{"formula": "ZnGa₂SnN₄", "sg": "Pc", "xc": "r2SCANh", "conventional cell volume [Å³]": 196.3, "number of formula units Z": 2, "volume per atom [Å³]": 12.27}